ZrTaSi2As2 (space group P4mm)
functional: DFT (r2SCAN)
band centre from the Fermi level (filled shells, As 4s): -11.08 eV
electrons per atom (filled shells, As 4p): 3.5
band centre from the Fermi level (filled shells, As 4p): -3.24 eV

LaTe3 (space group Cmcm)
functional: r²SCAN+rVV10
band centre from the Fermi level (filled shells, Te 5p): -2.48 eV